Calculated properties

formula	space group	theory	remark	result
Sr₃Bi₂O	Cmcm, #63	r2SCAN	-	unit cell volume 746.9 Å³; number of formula units Z 4
calcite-type GaBO₃	-	r2SCAN0	-	cell volume (hexagonal axes) 251.7 Å³; number of atoms in the cell 30
PdFe₂Cu₂Ni₂	P1̄, #2	PBEsol	-	unit cell volume 81.12 Å³; number of atoms in the cell 7; volume per atom 11.59 Å³
B2TaNbO8	I-4m2	MACE-MPA-0 (machine-learned potential)	-	unit-cell volume 219.2 Å³; number of formula units Z 2
Al₅P₂As₂Sb	Imm2, #44	GFN1-xTB (tight binding)	-	cell volume V 443.0 Å³; number of atoms in the cell 20; volume per atom 22.15 Å³
N-Nb₂O₅	-	PET-MAD-S 1.6 (machine-learned potential)	-	unit cell volume 1580 Å³; number of formula units Z 16
Cr₂Te₃	R3̄, #148	LDA	-	unit cell volume (hexagonal axes) 656.5 Å³; number of formula units Z 6
ScAlN₂	R3̄m, #166	PET-MAD-S 1.6 (machine-learned potential)	-	cell volume V (hexagonal axes) 117.0 Å³; number of atoms in the cell 12; volume per atom 9.749 Å³
Cr₈Co₆PdPt	P2/m, #10	PBEsol	-	unit cell volume (Z = 1) 190.6 Å³
PbSiGe₃C₅	R3m, #160	GFN1-xTB (tight binding)	-	unit cell volume (hexagonal axes) 389.9 Å³; number of atoms in the cell 30
Sr₂CrOsO₆	R3̄, #148	HSE06	-	cell volume (hexagonal axes) 354.9 Å³; number of formula units Z 3
PbSrZr2O6	I-42m	r2SCAN	-	unit-cell volume (20 atoms) 280.6 Å³
CsKBe₂Br₆	Cm, #8	MS1	-	unit cell volume 690.3 Å³; number of formula units Z 2
Ti3Mo2WB6	C2	MS0	-	cell volume (Z = 2) 245.5 Å³; volume per atom 10.23 Å³
BaPtBi₂	Cmmm, #65	r2SCAN+rVV10	-	cell volume 245.4 Å³; number of formula units Z 2
Pu₂InGe	P4/mmm, #123	r2SCAN	not the ground state	cell volume V (Z = 1) 97.61 Å³